Compound; Space group; Functional; Remark; Result
La2AlSi2; Immm; PBEsol; -; net magnetic moment 0.00 μB/formula unit
Na2ZnSiSe4; I-42m; r²SCAN+rVV10; -; net magnetic moment 0.00 μB per formula unit
Hf4GaPb2N2; P-6m2; r2SCAN; -; net magnetic moment 0.00 μB/formula unit
Ca2HfN2; R-3m; r²SCAN+rVV10; -; net magnetic moment 0.00 μB per formula unit
YCo2SiAs; Fmm2; PBEsol; another spin order may be lower; magnetic moment 0.74 μB/formula unit
CaCoS2O8; C2/m; r2SCAN; other calculations of this phase find no net moment; total spin moment 3.0 μB/formula unit
K2NiF4-type rubidium tetrafluoromanganate(II); -; r²SCAN0; other calculations of this phase find no net moment; net magnetic moment 5.00 μB/formula unit
Pd6CoIn2; C2/m; PBEsol; another spin order may be lower; magnetic moment 2.00 μB per formula unit
MnBiO3; Pm-3m; AM05; another spin order may be lower; net magnetic moment 3.70 μB/formula unit
Rb4BiPu3O12; I4/mmm; r2SCAN; -; magnetic moment per formula unit 5.0 μB
Y2Zn2TaN5; C2/m; r2SCAN; -; net moment per formula unit 0.00 μB
Ca3ReN3; P63/m; r2SCAN; the magnetic order is undecided; total spin moment 2.00 μB per formula unit